Computed values

According to r2SCAN-L, a substitutional iridium impurity at the rhodium site (next to 8 Rh and 4 V) in GaRh₆V (P4/mmm, no. 123) (1 out of 24) has an electronic DOS in a window of about ±0.4 eV centered on the Fermi energy of 0.883 states/eV per atom.
At the PET-MAD-S 1.6 (machine-learned potential) level, Ca₃Cu₂O₅ (Immm, no. 71) ((010)-plane biaxial strain: +0.5%) shows an average volume per atom of 12.2 Å3/atom.
According to PBEsol, NiTa₃ (Pm3̄n, no. 223) has a softest optical mode frequency at q = 0 (negative if unstable) of 90.81 cm^-1, an electron-phonon coupling parameter of 0.759 and an electron mean free path λ (300 K) of 2.500 nm.
According to Stillinger-Weber (force field), Cd2HgSe2Te (Imm2) has a K_0 of 48 GPa.